crystal, symmetry, theory, E_hull [meV per atom], cohesive energy [eV/atom], DOS(EF) [per eV per atom], γ_band [mJ/(mol K²)], crystallographic density Dx [g cm⁻³], formation energy with SOC [eV/atom]
Ga1 Ir4 Nb5, "P4/mmm, No. 123", r2SCAN, 39, 6.89, 0.77, 18.0, 13.57, -0.542